BeZnGa6As8 (F-43m) by r2SCAN -> calculated band gap Eg 0.00 eV